Computed values

compound & symmetry & theory & result & measured \\
\hline
B1 RbI & - & HSEsol & highest zone-center phonon frequency with LO-TO splitting 102 cm^-1; longitudinal-optical (LO) phonon frequency at the Brillouin zone center 102 cm^-1 & zone-centre LO phonon 100 cm⁻¹ (NaCl structure, 300 K, inelastic neutron scattering) \\
wurtzite InN & P6$_3$mc & HSE06 hybrid DFT & highest zone-center phonon frequency with LO-TO splitting 611 cm^-1 & zone-centre LO phonon 597 cm⁻¹ (wurtzite, 80 K, A1, Raman) \\
cubic SiP$_2$O$_7$ & Pa$\bar{3}$ & DFT (PBEsol) & highest zone-center phonon frequency with LO-TO splitting 1327 cm^-1 & - \\